DFT results

At the r²SCAN level, SrZn3Ti4O12 (space group Im-3) shows a STH binding energy of 0.35 eV and a position of the hole polaron level relative to the valence band edge of 0.98 eV.
At the r2SCAN+rVV10 level, a film of cubic LaSe(100) on hexagonal BeO(10-10) shows a closest atomic contact across the interface of 2.45 angstrom and an interface dipole Δ of -0.237 eV.